DFT results

When PtPdLu₂P₂ (Cm) is calculated with r²SCAN, the ρ is 10.92 g/cm3, the mean nearest-neighbour distance is 2.568 Å, the mean separation ⟨d⟩ between platinum and its 3 closest neighbors is 2.357 Å and the mean separation ⟨d⟩ between palladium and its 3 closest neighbors is 2.350 Å.

When CuNiCaSi (P6̄m2) is calculated with r²SCAN, the ρ is 4.589 g/cm3, the mean nearest-neighbour distance is 2.472 Å, the unit-cell edge length a is 4.019 Å, the cell length c is 9.852 Å and the Ca-site bond length averaged over the 14 nearest neighbours is 3.193 Å.

When Ti2InSi (P4/mmm) is calculated with r²SCAN, the ρ is 5.970 g/cm3, the mean nearest-neighbour distance is 2.726 Å, the unit-cell edge length a is 2.881 Å, the cell length c is 7.996 Å and the Si-site bond length averaged over the 12 nearest neighbours is 2.743 Å.

We ran r²SCAN on SnPtGe (R3̄m) and found that its ρ is 10.17 g/cm3, its formation energy with respect to competing phases is 109 meV per atom, its cohesive energy is 4.57 eV atom⁻¹ and its density of states at the Fermi level is 0.37 per eV per atom.

We ran r²SCAN on Zr6S (F222) and found that its ρ is 6.34 g/cm3, its formation energy with respect to competing phases is 53 meV per atom, its cohesive energy is 5.79 eV atom⁻¹ and its density of states at the Fermi level is 0.98 per eV per atom.

When AlSiAs₄Te₃ (P3̄) is calculated with r2SCAN+rVV10, the ρ is 4.71 g/cm3, the formation energy with respect to competing phases is 28 meV per atom and the cohesive energy is 3.30 eV atom⁻¹.

When AlB2-type manganese diboride is calculated with r²SCAN, the ρ is 5.37 g/cm3, the formation energy with respect to competing phases is -1 meV per atom, the cohesive energy is 5.52 eV atom⁻¹ and the density of states at the Fermi level is 0.08 per eV per atom. Measurements on it find a density of 5.3 g/cm³.

We ran r2SCAN+rVV10 on MoSSe (Pmn21) and found that its ρ is 5.784 g/cm3, its mean nearest-neighbour distance is 2.451 Å, its unit-cell edge length a is 3.225 Å, its b-axis length is 5.892 Å, its cell length c is 12.51 Å and its Mo-site bond length averaged over the 6 nearest neighbours is 2.501 Å.

When glassy 47.1ZnO-21.6Ga₂O₃-22.2WO₃-9.2In₂O₃ (mol%) is calculated with r2SCAN+rVV10 (remark: a learned potential made the glass), the mass density is 5.863 g/cm3, the Young's modulus E is 78.0 GPa, the average cation coordination number is 4.65, the mean bond length ⟨d⟩ is 1.950 Å and the formation energy per atom (E_form) is -1.90 eV atom⁻¹.

When Li₂GeMo₃O₈ (P6₃mc) is calculated with r2SCAN+U, the ρ is 5.87 g/cm3.

We ran r²SCAN on Sn₇Ni₂Nd₃ (Cmmm) and found that its ρ is 7.96 g/cm3, its formation energy with respect to competing phases is 21 meV per atom and its density of states at the Fermi level is 0.29 per eV per atom.

When BiAuF₄ (I4₁/amd) is calculated with r²SCAN, the ρ is 8.588 g/cm3, the mean nearest-neighbour distance is 2.414 Å, the unit-cell edge length a is 5.792 Å, the cell length c is 11.11 Å and the Au-site bond length averaged over the 8 nearest neighbours is 2.574 Å.